r²SCAN+rVV10 gives cubic Nb(110) on orthorhombic BaSiN₂(010) a minimum atom–atom distance between film and substrate of 3.80 angstrom and an interface dipole barrier of 2.79 eV.